Task: estimate the r2SCAN result for Cs2CuTaSe4 [Fddd].
Answer: volume 34 Å³/atom

Q: What does r2SCAN+rVV10 with HSE06 band edges give for Imm2 SrSi6N8(010) on a R-3 SbI3(01-12) substrate?
A: The valence offset (film less substrate) is -0.00281 eV and the conduction offset (film less substrate) is 2.25 eV.